RPA+ on HSE06's orbitals predicts that interstitial hafnium diffusion in OZn (charge state +4) (remark: this method missed its lab check) has a migration barrier in the (0 0 1) plane of 1.98 eV.
r2SCAN+rVV10 gives Cl2I4PuRb2 (P-1) an effective electron mass in the a direction of 9.2 m0.